Simulation summary

Na3Os5Pb2 (P-3m1, No. 164) by PET-MAD, harmonic, on a structure that the potential relaxed and DFT didn't -> minimum optical mode frequency at Γ from a machine-learning force field (MLFF, imaginary modes negative) 4 cm⁻¹, highest zone-centre mode wavenumber from an ML force field neglecting LO/TO splitting 214 cm⁻¹, minimum phonon frequency over cell-doubling q-points with a machine-learned interatomic potential (negative values denote imaginary frequencies) -12 cm⁻¹, most negative phonon frequency (MLIP, 0 if no imaginary modes) -12 cm⁻¹, MLIP maximum phonon frequency 214 cm⁻¹